| Formula | Space group | Functional | States at the Fermi level [per eV per atom] |
|---|---|---|---|
| Mg5In2Ga5 | C2/m | r2SCAN | 0.34 |
| HfTiCo2Ir2Ga2 | P-4m2 | r2SCAN | 0.30 |
| Ti3Nb2Sn | Cmmm | r2SCAN | 1.06 |
| Y3MgCu8 | R3m | r2SCAN | 0.61 |
| Sc7Sb | Fm-3m | r2SCAN | 0.97 |
| BaSr3Mg8 | R3m | r2SCAN | 0.82 |
| La4SeBr5 | C2/m | r2SCAN+rVV10 | 0.26 |
| TaS2 | R-3m | r2SCAN+rVV10 | 0.46 |
| Ni15GaGe4 | P4/mmm | r2SCAN | 0.53 |
| BaYbMgAs2 | Cmc21 | r2SCAN+rVV10 | 0.30 |
| TiTaCrCo | F-43m | r2SCAN | 0.37 |
| RuPtZnAl | F-43m | r2SCAN | 0.27 |
| SrNi6In6 | Immm | r2SCAN | 0.58 |
| PrCr2Si2C | P4/mmm | r2SCAN | 0.43 |
| ScMnFe4 | F-43m | r2SCAN | 1.28 |
| La2Co2Ge | C2/c | r2SCAN | 0.64 |
| Sc3Cu4 | I4/mmm | r2SCAN | 0.50 |
| BaAs3 | C2/m | r2SCAN+rVV10 | 0.058 |
| MgAg2Au6 | C2/m | r2SCAN | 0.28 |
| Sr2MgReO6 | C2/m | r2SCAN | 0.35 |
| Rh2InSi2 | I4/mmm | r2SCAN | 0.26 |
| Nb2CoSi2 | Immm | r2SCAN | 0.56 |
| Bi2PdO4 | I4cm | r2SCAN | 0.14 |
| VIrPd2 | Ama2 | r2SCAN | 0.89 |